Calculated properties

K2Sb4S7 (C2/c) by r2SCAN+rVV10 => vibrational entropy (50 K) 77 J/(mol K), vibrational entropy (100 K) 188 J/(mol K), vibrational entropy (200 K) 360 J/(mol K), vibrational entropy (298 K) 477 J/(mol K), vibrational entropy (600 K) 696 J/(mol K), vibrational entropy (1000 K) 859 J/(mol K)
Y4Sn3 (I-43d) by r²SCAN => energy above hull 0.0 meV/atom, cohesive energy 4.64 eV/atom, states at Fermi level 0.10 per eV per atom, unenhanced Sommerfeld coefficient 1.61 mJ/(mol K²), density 5.88 g/cm³, formation energy with spin-orbit coupling -0.890 eV/atom
LaRu3Ga2 (P6/mmm) by r²SCAN => energy above hull 59 meV/atom, cohesive energy 5.12 eV/atom, states at Fermi level 0.70 per eV per atom, unenhanced Sommerfeld coefficient 9.96 mJ/(mol K²), density 9.12 g/cm³
La4Ga (P-421c) by r²SCAN => energy above hull 59 meV/atom, cohesive energy 3.96 eV/atom, states at Fermi level 1.07 per eV per atom, unenhanced Sommerfeld coefficient 12.55 mJ/(mol K²), density 6.18 g/cm³; vs measured: La4Ga (amorphous): Sommerfeld coefficient = 7.3 ×10⁻⁴ k_B/K per atom (metallic glass, specific heat)